Calculated properties

r2SCAN, harmonic run on BaSnF6 [R-3], element: Sn finished: edge wavenumber ratio ν_high/ν_low for the first gap in the r2SCAN lattice vibration spectrum (1 in the absence of a gap) = 1.44, r2SCAN zero-point vibrational energy = 47.8 meV/atom, S_vib(298 K, r2SCAN) = 221.6 J/(mol K), Sn phonon band center from r2SCAN = 220 cm⁻¹, ⟨F⟩_Sn (r²SCAN) = 577 N/m, 1D u_rms(Sn) at 0 K (r2SCAN) = 0.0353 Å
r2SCAN+U run on orthorhombic lutetium manganite (LuMnO3) finished: constant-volume heat capacity at 50 K = 15.5 J/(mol K), constant-volume heat capacity at 100 K = 39.5 J/(mol K), constant-volume heat capacity at 200 K = 78.0 J/(mol K), constant-volume heat capacity at 298 K = 97.5 J/(mol K), constant-volume heat capacity at 600 K = 116.5 J/(mol K), constant-volume heat capacity at 1000 K = 121.5 J/(mol K)
DFT-r2SCAN run on Fe₄Ni₁₅Si [P4/mmm] finished: energy above the hull (EAH) = 9 meV/atom, cohesive energy per atom = 4.84 eV per atom, electronic DOS g(EF) = 0.62 per eV per atom, γ_band = 29.0 mJ/(mol K²), density = 8.73 g/cm^3
PBEsol+DMFT run on TaNbB4 [P6/mmm], 1 + 1 superlattice finished: electronic specific heat coefficient = 4.806 mJ/(mol K²)
r2SCAN+rVV10, harmonic, at constant volume run on B₂CS₂Si [R3m] finished: harmonic heat capacity CV at 298 K (r2SCAN) = 90.0 J/(mol K)
DFT-r2SCAN run on Tb2Al [Pnma] finished: energy above the hull (EAH) = 0.0 meV/atom, electronic DOS g(EF) = 0.77 per eV per atom, γ_band = 5.46 mJ/(mol K²), density = 7.19 g/cm^3
PBEsol+DMFT run on FeLaSi₂ [C2/m] finished: electronic specific heat coefficient = 11.472 mJ/(mol K²)
DFT-r2SCAN run on Na₃Pt₁₀Si₅ [R32] finished: energy above the hull (EAH) = 0.0 meV/atom, cohesive energy per atom = 5.35 eV per atom, electronic DOS g(EF) = 0.35 per eV per atom, γ_band = 14.8 mJ/(mol K²), density = 11.77 g/cm^3, SOC-corrected formation energy = -0.686 eV per atom
PBEsol+DMFT run on rhombohedral nickel carbide (Ni3C), uniaxial strain ∥ [112̄0]: -1% finished: electronic specific heat coefficient = 8.708 mJ/(mol K²)
DFT-r2SCAN run on AuCu₃Zn₃ [P1̄] finished: energy above the hull (EAH) = 33 meV/atom, cohesive energy per atom = 2.89 eV per atom, electronic DOS g(EF) = 0.28 per eV per atom, γ_band = 4.55 mJ/(mol K²), density = 10.41 g/cm^3, SOC-corrected formation energy = -0.110 eV per atom
r2SCAN+rVV10 run on In2AsP [I-42d] finished: constant-volume heat capacity at 50 K = 33.2 J/(mol K), constant-volume heat capacity at 100 K = 60.4 J/(mol K), constant-volume heat capacity at 200 K = 84.8 J/(mol K), constant-volume heat capacity at 298 K = 92.4 J/(mol K), constant-volume heat capacity at 600 K = 98.0 J/(mol K), constant-volume heat capacity at 1000 K = 99.2 J/(mol K)
PBEsol+DMFT run on Sn2NbTe4 [C2/m] finished: electronic specific heat coefficient = 10.941 mJ/(mol K²)
DFT-r2SCAN run on Ag₆Ba₁₂N [R3̄] finished: energy above the hull (EAH) = 55 meV/atom, cohesive energy per atom = 2.65 eV per atom, electronic DOS g(EF) = 0.66 per eV per atom, γ_band = 29.4 mJ/(mol K²), density = 4.67 g/cm^3
DFT-r2SCAN run on La₂MgS₅Zn [Cmc2₁] finished: constant-volume heat capacity at 50 K = 53.1 J/(mol K), constant-volume heat capacity at 100 K = 126.9 J/(mol K), constant-volume heat capacity at 200 K = 189.0 J/(mol K), constant-volume heat capacity at 298 K = 207.0 J/(mol K), constant-volume heat capacity at 600 K = 219.6 J/(mol K), constant-volume heat capacity at 1000 K = 223.2 J/(mol K)
DFT-r2SCAN run on Si₄Zr₅ [P4₁2₁2] finished: lattice vibrational entropy at 50 K = 11.7 J/(mol K), lattice vibrational entropy at 100 K = 57.6 J/(mol K), lattice vibrational entropy at 200 K = 156.6 J/(mol K), lattice vibrational entropy at 298 K = 231.3 J/(mol K), lattice vibrational entropy at 600 K = 378.9 J/(mol K), lattice vibrational entropy at 1000 K = 491.4 J/(mol K)
PBEsol+DMFT run on B₄TaV₃ [Cm], Imm2-ordered finished: electronic specific heat coefficient = 6.752 mJ/(mol K²)
PBEsol+DMFT run on VPtSe4 [C2/m], on the lattice of MnPtSe4 finished: electronic specific heat coefficient = 44.064 mJ/(mol K²)
PBEsol+DMFT run on GaFeN8 [P-1] finished: electronic specific heat coefficient = 7.50 mJ/(mol K²)
DFT-PBEsol run on B2 RuTi finished: average linear CTE at 300 K = 6.421 ppm/K, macroscopic Grüneisen parameter at 300 K = 1.678, CP(T = 300 K) = 46.14 J/(mol K), entropy (298.15 K) = 52.12 J/(mol K)
DFT-r2SCAN run on Al₄O₁₅Sr₆Y₂ [C2] finished: constant-volume heat capacity at 50 K = 111 J/(mol K), constant-volume heat capacity at 100 K = 259 J/(mol K), constant-volume heat capacity at 200 K = 435 J/(mol K), constant-volume heat capacity at 298 K = 524 J/(mol K), constant-volume heat capacity at 600 K = 624 J/(mol K), constant-volume heat capacity at 1000 K = 653 J/(mol K)
PBEsol+DMFT run on Co₂Si₂Y [I4/mmm] finished: electronic specific heat coefficient = 8.045 mJ/(mol K²)
DFT-r2SCAN run on Mo₇Ta [Pmmm] finished: energy above the hull (EAH) = 5 meV/atom, cohesive energy per atom = 5.99 eV per atom, electronic DOS g(EF) = 0.49 per eV per atom, γ_band = 9.20 mJ/(mol K²), density = 11.12 g/cm^3, SOC-corrected formation energy = -0.069 eV per atom
r2SCAN+rVV10 run on AsBr₄Ra₄ [C2/m] finished: energy above the hull (EAH) = 92 meV/atom, cohesive energy per atom = 3.69 eV per atom, electronic DOS g(EF) = 0.42 per eV per atom, γ_band = 8.82 mJ/(mol K²), density = 5.43 g/cm^3, SOC-corrected formation energy = -1.940 eV per atom
DFT-r2SCAN run on CuNa₄Pu₃S₈ [R3̄m] finished: energy above the hull (EAH) = 72 meV/atom, cohesive energy per atom = 4.18 eV per atom, electronic DOS g(EF) = 0.71 per eV per atom, γ_band = 26.9 mJ/(mol K²), density = 5.34 g/cm^3, SOC-corrected formation energy = -1.580 eV per atom
DFT-r2SCAN run on Al₄Ba₃F₄O₁₆Sr₉ [P422] finished: lattice vibrational entropy at 50 K = 65 J/(mol K), lattice vibrational entropy at 100 K = 245 J/(mol K), lattice vibrational entropy at 200 K = 598 J/(mol K), lattice vibrational entropy at 298 K = 871 J/(mol K), lattice vibrational entropy at 600 K = 1433 J/(mol K), lattice vibrational entropy at 1000 K = 1876 J/(mol K)
PBEsol+DMFT run on barium ruthenate (BaRuO3) [P6₃mc], -1.5% isotropic strain within the (101̄0) plane finished: electronic specific heat coefficient = 27.845 mJ/(mol K²)
r2SCAN+rVV10 run on Ge2S5 [P-1] finished: lattice vibrational entropy at 50 K = 25.9 J/(mol K), lattice vibrational entropy at 100 K = 69.3 J/(mol K), lattice vibrational entropy at 200 K = 144.9 J/(mol K), lattice vibrational entropy at 298 K = 202.3 J/(mol K), lattice vibrational entropy at 600 K = 315.0 J/(mol K), lattice vibrational entropy at 1000 K = 402.5 J/(mol K)
DFT-r2SCAN run on Bi₂LaPd₉ [P4/mmm] finished: energy above the hull (EAH) = 34 meV/atom, cohesive energy per atom = 4.19 eV per atom, electronic DOS g(EF) = 0.40 per eV per atom, γ_band = 11.4 mJ/(mol K²), density = 11.87 g/cm^3, SOC-corrected formation energy = -0.373 eV per atom
DFT-r2SCAN run on Mg₂O₆RuZn [R3] finished: constant-volume heat capacity at 50 K = 21 J/(mol K), constant-volume heat capacity at 100 K = 67 J/(mol K), constant-volume heat capacity at 200 K = 148 J/(mol K), constant-volume heat capacity at 298 K = 191 J/(mol K), constant-volume heat capacity at 600 K = 232 J/(mol K), constant-volume heat capacity at 1000 K = 243 J/(mol K)
DFT-r2SCAN run on AlFe₂Rh₃ [Cmmm] finished: energy above the hull (EAH) = 19 meV/atom, cohesive energy per atom = 5.41 eV per atom, electronic DOS g(EF) = 0.57 per eV per atom, γ_band = 8.10 mJ/(mol K²), density = 9.29 g/cm^3
DFT-r2SCAN run on InLaPd [P6̄2m] finished: lattice vibrational entropy at 50 K = 24.3 J/(mol K), lattice vibrational entropy at 100 K = 61.8 J/(mol K), lattice vibrational entropy at 200 K = 109.2 J/(mol K), lattice vibrational entropy at 298 K = 138.3 J/(mol K), lattice vibrational entropy at 600 K = 190.2 J/(mol K), lattice vibrational entropy at 1000 K = 228.3 J/(mol K)
DFT-r2SCAN run on zinc tantalate (ZnTa2O6) [P321] finished: lattice vibrational entropy at 50 K = 10.8 J/(mol K), lattice vibrational entropy at 100 K = 41.4 J/(mol K), lattice vibrational entropy at 200 K = 111.6 J/(mol K), lattice vibrational entropy at 298 K = 172.8 J/(mol K), lattice vibrational entropy at 600 K = 306.9 J/(mol K), lattice vibrational entropy at 1000 K = 415.8 J/(mol K)